Simulation summary

Mg2MnWO6 (R3, no. 146) (transition: Néel) was studied in r2SCAN+U fit to orders, where its T_N^MF (total-energy mapping) equals 7 K, its paramagnetic Curie temperature θ_p by total-energy mapping of magnetic orders equals -13 K, its magnon bandwidth from energy mapping equals 1 meV and its magnon speed from a fit to the energies of magnetic configurations equals 0.7 km/s.

LiCoF4 (I4_1md, no. 109) (transition: Néel) was studied in r2SCAN+U fit to orders, where its T_N^MF (total-energy mapping) equals 125 K, its paramagnetic Curie temperature θ_p by total-energy mapping of magnetic orders equals -152 K, its magnon bandwidth from energy mapping equals 17 meV and its magnon speed from a fit to the energies of magnetic configurations equals 5.2 km/s.